With r2SCAN+U, we obtain for Mn2Ti3O8 [C2/m] a constant-volume heat capacity at 50 K of 30 J/(mol K), a constant-volume heat capacity at 100 K of 92 J/(mol K), a constant-volume heat capacity at 200 K of 192 J/(mol K), a constant-volume heat capacity at 298 K of 246 J/(mol K), a constant-volume heat capacity at 600 K of 300 J/(mol K) and a constant-volume heat capacity at 1000 K of 315 J/(mol K).
With PBEsol+DMFT, we obtain for TaV2CN2 [Cm] a γ of 11.556 mJ/(mol K²).
With PBEsol+DMFT, we obtain for AuCoTi2 [P4/mmm, #123] a γ of 17.132 mJ/(mol K²).
Calculations on Ba2GeLaS5 [Cmc21, #36] with r2SCAN+rVV10 yield a distance to the convex hull of 69 meV/atom, a cohesive energy of 5.05 eV per atom, a N(E_F) of 0.04 per eV per atom, a γ_band of 0.81 mJ/(mol K²) and a mass density of 4.33 g/cc.
Calculations on AgCdMgY [F-43m, #216] with DFT-r2SCAN yield a distance to the convex hull of 0.0 meV/atom, a cohesive energy of 2.77 eV per atom, a N(E_F) of 0.46 per eV per atom, a γ_band of 4.32 mJ/(mol K²) and a mass density of 6.30 g/cc.
Calculations on Ba6Zn6ZrS14 [I4/mcm] with r2SCAN+rVV10 yield a constant-volume heat capacity at 50 K of 221 J/(mol K), a constant-volume heat capacity at 100 K of 418 J/(mol K), a constant-volume heat capacity at 200 K of 578 J/(mol K), a constant-volume heat capacity at 298 K of 626 J/(mol K), a constant-volume heat capacity at 600 K of 662 J/(mol K) and a constant-volume heat capacity at 1000 K of 670 J/(mol K).
Calculations on pyrite-type zinc disulfide (ZnS2) with DFT-r2SCAN yield a constant-volume heat capacity at 50 K of 17.1 J/(mol K), a constant-volume heat capacity at 100 K of 40.2 J/(mol K), a constant-volume heat capacity at 200 K of 60.3 J/(mol K), a constant-volume heat capacity at 298 K of 67.2 J/(mol K), a constant-volume heat capacity at 600 K of 72.6 J/(mol K) and a constant-volume heat capacity at 1000 K of 74.1 J/(mol K).
With PBEsol+DMFT, we obtain for AlCoNbRu [Pmmm, #47] a γ of 15.600 mJ/(mol K²).
With r2SCAN+rVV10, we obtain for GdTe4U [Imm2, #44] a distance to the convex hull of 0.0 meV/atom, a cohesive energy of 4.62 eV per atom, a N(E_F) of 0.51 per eV per atom, a γ_band of 7.20 mJ/(mol K²), a mass density of 8.14 g/cc and a SOC-corrected formation energy of -1.223 eV per atom.
With DFT-r2SCAN, we obtain for NiY3Zn [Fmmm, #69] a distance to the convex hull of 67 meV/atom, a cohesive energy of 3.94 eV per atom, a N(E_F) of 0.78 per eV per atom, a γ_band of 9.20 mJ/(mol K²) and a mass density of 5.59 g/cc.
With DFT-r2SCAN, we obtain for CoGe2NiY [I-4m2, #119] a distance to the convex hull of 0.0 meV/atom, a cohesive energy of 4.91 eV per atom, a N(E_F) of 0.40 per eV per atom, a γ_band of 4.70 mJ/(mol K²) and a mass density of 7.34 g/cc.
Calculations on GaRuSr [P4/nmm, #129] with PBEsol+DMFT yield a γ of 4.662 mJ/(mol K²).